Computed values

crystal; symmetry; case; theory; remark; result
SrO2(1 1 0) surface; #15; top layer O, then Sr, from the bulk band edges; HSE06; -; surface EA 0.57 eV
BaHfPd2Sb2; #164; -; MS-PBEl; -; E_f -0.92 eV atom⁻¹
NbMn8Fe3; #156; lattice fixed to that of NbMn8Ru3; r2SCAN; doubtful; total magnetic moment per atom 1.51 Bohr magnetons per atom
Cs2SnF6; P-3m1; -; r2SCAN; -; "vibrational Helmholtz energy A_vib at 50 K 39 meV per atom; vibrational Helmholtz energy A_vib at 100 K 34 meV per atom; vibrational Helmholtz energy A_vib at 200 K 13 meV per atom; vibrational Helmholtz energy A_vib at 298 K -18 meV per atom; vibrational Helmholtz energy A_vib at 600 K -152 meV per atom; vibrational Helmholtz energy A_vib at 1000 K -389 meV per atom"